orthorhombic ordered In0.8Ga0.2As0.1P0.1Sb0.8 in C222, #21 / GAM (remark: doubtful: it includes the strain energy of another functional's geometry) / energy of formation 0.0 eV per atom